Simulation summary

With r2SCAN+rVV10, we obtain for Fr₂KScBr₆ (Fm3̄m, #225) a minimum scandium–bromine bond distance d_min of 2.64 Å, a minimum potassium–bromine bond distance d_min of 3.07 Å and a minimum francium–bromine bond distance d_min of 4.04 Å.
With r2SCAN, we obtain for Ca3CuRhO6 (C2/c) a minimum copper–oxygen bond distance d_min of 1.95 Å, a minimum rhodium–oxygen bond distance d_min of 1.98 Å and a minimum calcium–oxygen bond distance d_min of 2.33 Å.
With r2SCAN, we obtain for Sc₃AgAu (Cmcm, #63) a minimum scandium–silver bond distance d_min of 2.89 Å and a minimum scandium–gold bond distance d_min of 2.93 Å.
Calculations on LiBi₃O₄At₂ (Amm2, #38) with r2SCAN yield a minimum lithium–oxygen bond distance d_min of 2.11 Å, a minimum bismuth–oxygen bond distance d_min of 2.26 Å and a minimum bismuth–astatine bond distance d_min of 3.57 Å.
With r2SCAN+rVV10, we obtain for Ba₅BiAs₂ (I4/mcm, #140) a minimum barium–arsenic bond distance d_min of 3.21 Å and a minimum barium–bismuth bond distance d_min of 3.87 Å.
With r2SCAN+rVV10, we obtain for C18H48Si4Sn (R3) a minimum carbon–hydrogen bond distance d_min of 1.09 Å, a minimum silicon–carbon bond distance d_min of 1.88 Å, a minimum tin–carbon bond distance d_min of 2.19 Å and a d_NN(Si–Si) of 2.35 Å.
Calculations on MgZrAu (P6̄2m, #189) with r2SCAN yield a minimum magnesium–gold bond distance d_min of 2.67 Å and a minimum zirconium–gold bond distance d_min of 2.90 Å.
With r2SCAN+rVV10, we obtain for C₁₀H₈Cl₂HgN₂S₂ (C2/c, #15) a minimum hydrogen–carbon bond distance d_min of 1.08 Å, a minimum nitrogen–carbon bond distance d_min of 1.34 Å, a d_NN(C–C) of 1.38 Å, a minimum carbon–sulfur bond distance d_min of 1.77 Å and a minimum mercury–chlorine bond distance d_min of 2.39 Å.
With r2SCAN, we obtain for LiLaRuH₆ (P3m1, #156) a minimum ruthenium–hydrogen bond distance d_min of 1.70 Å, a minimum lithium–hydrogen bond distance d_min of 2.00 Å and a minimum lanthanum–hydrogen bond distance d_min of 2.45 Å.
Calculations on MnZr2Se4 (C2/m) with r2SCAN yield a minimum manganese–selenium bond distance d_min of 2.64 Å and a minimum zirconium–selenium bond distance d_min of 2.70 Å.
With r2SCAN+U, we obtain for barium manganese fluoride (BaMnF₄) (I4₁/amd, #141) a minimum manganese–fluorine bond distance d_min of 1.99 Å and a minimum barium–fluorine bond distance d_min of 2.63 Å.
Calculations on C₂₄H₂₂CuN₄O₁₀S₂ (P1̄, #2) with r2SCAN+rVV10 yield a minimum hydrogen–oxygen bond distance d_min of 0.97 Å, a minimum nitrogen–hydrogen bond distance d_min of 1.03 Å, a minimum hydrogen–carbon bond distance d_min of 1.08 Å, a minimum carbon–oxygen bond distance d_min of 1.25 Å, a minimum nitrogen–carbon bond distance d_min of 1.33 Å and a d_NN(C–C) of 1.38 Å.
Calculations on LaPd₇ (Fm3̄m, #225) with r2SCAN yield a minimum lanthanum–palladium bond distance d_min of 2.86 Å and a d_NN(Pd–Pd) of 2.86 Å.
Calculations on AuU(PO₄)₂ (C2/m, #12) with r2SCAN+U yield a minimum phosphorus–oxygen bond distance d_min of 1.50 Å, a minimum gold–oxygen bond distance d_min of 2.01 Å and a minimum uranium–oxygen bond distance d_min of 2.14 Å.
Calculations on LaRu₃Si₂ (P6/mmm, #191) with r2SCAN yield a minimum ruthenium–silicon bond distance d_min of 2.37 Å and a d_NN(La–La) of 3.28 Å.
Calculations on La₁₂Pd₅Sn (Immm, #71) with r2SCAN yield a minimum lanthanum–palladium bond distance d_min of 2.87 Å and a minimum lanthanum–tin bond distance d_min of 3.54 Å.